First-principles data

BaMgRu2Ge2 (space group P4mm) was studied in r2SCAN, where its interband contribution to ε_2 at 3 eV equals 8.3 and its interband contribution to ε_2 at 5 eV equals 9.3.

Sr₂Cu₃Ga₅ (space group P4̄m2, tetragonal) was studied in r2SCAN, where its mean atomic volume equals 19.4 Å³ per atom.